First-principles data

NaSrCd2GeBi (P3m1) | r²SCAN+rVV10 | atomic volume 26.3 Å³/atom
BiNTe2Th (P4/nmm, tetragonal) | hybrid DFT (HSE06) | theoretical smallest direct band-gap energy Eg,dir 0.87 eV | theoretical band gap in the presence of spin-orbit coupling 0.00 eV
Li4P2Sr (R-3m, rhombohedral), phosphorus self-interstitial, growth conditions giving the lowest defect formation energy | r²SCAN with HSE06 band edges (remark: further charges may be stable) | ΔEf(q = +3) with the Fermi energy at the VBM 0.92 eV | ΔEf(q = +2) with the Fermi energy at the VBM 1.16 eV | ΔEf(q = +1) with the Fermi energy at the VBM 1.53 eV | ΔEf(q = 0) with the Fermi energy at the VBM 1.81 eV | ΔEf(q = -1) with the Fermi energy at the VBM 2.35 eV
fluorite NpO2, 237Np Mössbauer spectrum | DFT (r2SCAN) | Np IS vs. NpAl2 -4 mm/s | Np quadrupole coupling constant 0.00 mm/s
SrIn2P2 (R-3m) | hybrid DFT (HSE06) | electronic dielectric constant 9.66 | refraction index 3.11 | linear birefringence 0.105 | sub-bandgap reflectance 0.263 | electronic polarisability 23.1 Å³ per formula unit
O2Se (Pmc21, orthorhombic), biaxially strained by -0.75% in the (100) plane | r²SCAN+D3(BJ) | median optical excitation energy 7.245 eV | E_strained − E_unstrained 0.608 meV/atom | avg. in-plane stress (+ = tension) -0.483 GPa
non-crystalline Te-Ge-Sb (38 at.% Ge and 22 at.% Sb, balance Te) | r²SCAN+rVV10 (remark: a learned potential made the glass) | specific heat capacity in the harmonic approximation at 500 K 0.234 J/(g K) | specific heat capacity in the harmonic approximation at 600 K 0.235 J/(g K)
Hg2Nb2O7 (Fd-3m) | DFT (r2SCAN) | energy above hull (E_hull) 0.0 meV/atom | cohesive energy Ec 5.06 eV per atom | ρ 8.06 g cm⁻³ | SOC-corrected formation energy -1.995 eV per atom
RuS3O9 (Cc) | DFT (r2SCAN) | slope of Eg versus pressure 59.9 meV/GPa | theoretical hydrostatic deformation potential of the gap (dE_g/dlnV) -1.76 eV | theoretical dE_g^dir/d ln V -1.66 eV | bulk modulus of elasticity 29.3 GPa
amorphous Ta0.8Si0.2O1.46N0.63 on GaN | r²SCAN with hybrid band edges (remark: a learned potential made the glass) | hole barrier from the semiconductor into the insulator -0.019 eV
Ge2O7SrTi (C2, monoclinic) | DFT (r2SCAN) | maximum Pockels coefficient r_max 7.01 pm/V | largest product of the cubed refractive index and the Pockels coefficient 53.7 pm/V | maximum electro-optic figure of merit n³r/ε (ε along the field) 3.76 pm/V
NbRhRuSc (F-43m, cubic) | DFT (r2SCAN) | unscreened plasma energy of the conduction electrons 4.05 eV | lowest plasmon excitation energy 11.13 eV | solar-weighted absorptance of an optically thick sample 42 % | fraction of daylight transmitted by a 10-nm-thick film 23 % | average interband dielectric loss factor ε″ over the 800–2500 nm band 39